DFT results

| formula | space group | case | theory | remark | result |
|---|---|---|---|---|---|
| rhombohedral Na2HgC2O6 | R-3 | - | DFT-r2SCAN | - | mh (∥ ab) 3.2 m_e; hole effective mass along [001] 8.7 m_e |
| orthorhombic NbSr2O3N | Cmcm | p-type conduction | HSE06 + SOC | - | Seebeck coefficient at 600 K and a carrier concentration of 1e+18 cm⁻³ 588 μV/K; Seebeck coefficient at 600 K and a carrier concentration of 1e+19 cm⁻³ 389 μV/K; Seebeck coefficient at 600 K and a carrier concentration of 1e+20 cm⁻³ 193 μV/K; Seebeck coefficient at 600 K and a carrier concentration of 1e+21 cm⁻³ 41 μV/K |
| trigonal BaGeTeO6 | P-31c | - | DFT-r2SCAN | - | formation energy per atom -1.96 eV/atom |
| rock-salt scandium monoselenide | Fm-3m | (111) biaxial strain, ε = -1.5% | DFT-r2SCAN | - | density of states within about 0.2 eV of the Fermi energy 0.595 states/eV per atom; mean Fermi speed 6.587 10⁵ m/s; energy difference ΔE with respect to the unstrained lattice 3.498 meV per atom; mean biaxial stress (tension positive) -1.713 GPa |
| cubic Zn6Rh | Fm-3m | - | DFT-r2SCAN | - | Rh-4d N(EF) per eV per Rh atom 0.46; Zn-3d N(EF) per eV per Zn atom 0.006 |
| CsGdSeS | P63mc | - | r²SCAN+rVV10 | - | Cs 5p PDOS per atom integrated over occupied states 6.0; occupied Cs 5p band centre relative to the VBM -8.09 eV; Gd 5d PDOS per atom integrated over occupied states 1.8; Gd 4f PDOS per atom integrated over occupied states 7.1; occupied Gd 4f band centre relative to the VBM -4.06 eV; Se 4p PDOS per atom integrated over occupied states 4.9 |
| triclinic KI4 | P1 | - | r²SCAN+rVV10 | - | K 3p PDOS per atom integrated over occupied states 6.0; centroid of the occupied K 3p PDOS (EF = 0) -13.49 eV; I 5p PDOS per atom integrated over occupied states 5.2; centroid of the occupied I 5p PDOS (EF = 0) -2.08 eV |
| alluaudite-like NaCo3H2As3O12 | - | - | r²SCAN+U | - | atomic volume 11.1 Å^3/atom |
| triclinic Ga2ZnSeS3 | P1 | temperature: 600 K | DFT-r2SCAN | - | phonon thermal conductivity 5.6 W m-1 K-1; lattice thermal conductivity without isotope scattering 5.6 W m-1 K-1; κph with boundary scattering for 100 nm grains 3.2 W m-1 K-1; lattice component of thermal diffusivity 3.0 mm²/s; isochoric volumetric heat capacity 1.85 MJ/(m³ K); mode-heat-capacity-weighted average anharmonic linewidth as a percentage of frequency 2.4 |
| monoclinic ordered In0.5Al0.5P0.5Sb0.5 | Cm | V_P (q = 0) defect (site 1 of 4), periodic cell with 32 atoms | DFT-r2SCAN | - | average outward displacement of the defect's nearest neighbors -0.294 Å; maximum host-atom displacement Δr_max 1.092 Å |
| rhombohedral AuSr2P | R3m | - | DFT-r2SCAN | - | min. optical phonon freq. at Γ (imag. as negative) 56.24 1/cm; directionally averaged lattice thermal conductivity κL at 300 K 1.185 W m-1 K-1; basal-plane (⊥ c) lattice thermal conductivity at T = 300 K 1.314 W m-1 K-1; directionally averaged lattice thermal conductivity at 300 K without isotope scattering 1.186 W m-1 K-1 |
| orthorhombic InLaSrO4 | Pca21 | - | DFT-r2SCAN | - | high-frequency dielectric constant ε∞ 4.03; vibrational part of the static dielectric constant 13.8; refractive index (RI) 2.01; birefringence Δn 0.004; below-gap reflectance 0.112; electronic polarizability volume 13.1 Å³ per formula unit |
| Cu3Au-type Pt3Mn | - | Mg_Pt defect, site fraction 1/24 | MACE-MPA-0 (machine-learned potential) | - | substitution energy -0.77 eV |
| rhombohedral ZnNa3F6 | R3 | at the lattice parameters of Na3HgF6 | DFT-r2SCAN | - | min. optical phonon freq. at Γ (imag. as negative) 106.3 1/cm |
| pyroxene NaGe2VO6 | - | temperature: 600 K | r²SCAN+U | - | frequency below which phonons contribute 50% of κL 72 1/cm; frequency below which phonons contribute 90% of κL 239 1/cm |
| orthorhombic ordered In0.25Al0.75P0.5As0.5 | Pmm2 | - | DFT-r2SCAN | - | min. optical phonon freq. at Γ (imag. as negative) 68.14 1/cm; directionally averaged lattice thermal conductivity κL at 300 K 28.13 W m-1 K-1; directionally averaged lattice thermal conductivity at 300 K without isotope scattering 28.17 W m-1 K-1 |
| orthorhombic UCs2F6 | Immm | - | r²SCAN+U | - | principal EFG component Vzz at the Cs site -8.25 ×10²¹ V/m²; quadrupole asymmetry parameter for cesium 0.29; magnitude of e²qQ/h at the Cs site 0.684 MHz; highest nuclear quadrupole resonance frequency of cesium 0.145 MHz |
| delafossite LaCuO2 | R-3m | O vacancy | r²SCAN with HSE06 band edges | further charges may be stable | (2+/1+) CTL above the VBM 1.53 eV; (2+/1+) CTL below the CBM 2.33 eV; (1+/0) CTL above the VBM 1.90 eV; (1+/0) CTL below the CBM 1.96 eV |
| niobium dioxide (100)/strontium zinc oxide (001) junction | - | - | r²SCAN+rVV10 | - | W_sep 2.36 J/m^2; minimum interfacial distance 1.88 Å; interface dipole 0.98 eV |
| monoclinic Zn3Ni2Ca2 | C2/m | - | DFT-r2SCAN | - | electronic density of states at the Fermi level N(EF) 0.51 per eV per atom |
| cubic TlPm3C | Pm-3m | - | r²SCAN+rVV10 | - | formation energy per atom -0.48 eV/atom |
| monoclinic ordered Rb0.5K1.5AuSb | Pm | - | r²SCAN + SOC | - | valence-band spin splitting 0.00 meV; conduction-electron spin splitting 0.00 meV; spin-splitting coefficient αCB 0.22 eV Å |
| monoclinic V2PdO6 | C2/c | - | DFT-r2SCAN | - | nearest-neighbour V–O distance 1.66 Å; nearest-neighbour Pd–O distance 1.97 Å |
| gallium arsenide (110) covered by strontium | - | - | r²SCAN with HSE06 band edges | this method failed a lab check: a barrier's change between two contacts on one III–V crystal; this method failed a lab check: a barrier's change between two nitrides or other such compounds on Si or Ge | n-type SBH 0.437 eV; p-type SBH 0.788 eV |
| rhombohedral Ga2Zn2Ni3 | R-3m | - | DFT-r2SCAN | - | shear elastic modulus 66.7 GPa; elastic modulus (E) 173 GPa; Poisson's ratio ν 0.30; density ρ 8.26 g cm⁻³; K 142 GPa; AU 0.13 |
| tetragonal C3H9In | P42/n | - | HSE06+D3(BJ) | - | me* 1.49 m_e |
| rhombohedral CrCoLa2O6 | R-3 | - | r²SCAN+U | - | elastic tensor component C11 311 GPa; elastic tensor component C12 137 GPa; elastic tensor component C13 120 GPa; elastic tensor component C33 318 GPa; elastic tensor component C44 104 GPa; elastic tensor component C14 4.9 GPa |
| KGe3As3 | Pnma | - | r²SCAN+rVV10 shifted to the HSE06 gap | - | computed blueshift of the absorption onset from the bandgap 0.25 eV; direct absorption edge (α = 10 μm⁻¹) 2.27 eV; linear absorption coefficient (direct transitions, 589 nm) 8.8 per μm; η_max of an ideal 0.5 μm thick solar cell (direct transitions only) 26.0 % |
| Ba2MgMoO6 | Fm-3m | holes | HSE06 + SOC | - | maximum power factor divided by relaxation time at 300 K 37 ×10¹⁰ W/(m K² s); maximum power factor divided by relaxation time at 600 K 65 ×10¹⁰ W/(m K² s); maximum power factor divided by relaxation time at 900 K 77 ×10¹⁰ W/(m K² s) |
| monoclinic Sb3AsSe6 | P21/m | - | r²SCAN+rVV10 | - | formation energy per atom -0.21 eV/atom |
| hexagonal ordered Hf0.5Zr1.5TaN3 | P-6m2 | - | OFR2 | - | atomic volume 11.3 Å^3/atom |
| silver aluminum sulfide (101)/zinc silicon arsenide (101) junction | - | - | r²SCAN+rVV10 | - | W_sep 1.05 J/m^2; minimum distance across the interface 2.29 Å |